According to r2SCAN+U, CeMn3Cr4O12 (Im-3, cubic) has a Ce local moment of -0.91 μ_B, a Mn local moment of 3.44 μ_B and a Cr local moment of 2.41 μ_B.
At the r2SCAN+rVV10 level, C4H12N2NiO6S2 (P21/c, monoclinic) shows a Ni local moment of 1.67 μ_B.
At the r²SCAN level, NbNi14Zn (P4/mmm) shows a Nb local moment of -0.14 μ_B.
At the r2SCAN+rVV10 level, CsKPaBr6 (P-31c, trigonal) shows a Pa local moment of 0.97 μ_B.